Calculations on Y6Zn3Si2Ge (space group C2/m) with PET-OMat-S (machine-learned potential) yield a unit-cell volume of 531.8 Å³, a number of atoms in the cell of 24 and a volume per atom of 22.16 Å³.
With r2SCAN, we obtain for YScPd6 (space group P4/mmm) a unit-cell volume (Z = 1) of 131.4 Å³ and a volume per atom of 16.43 Å³.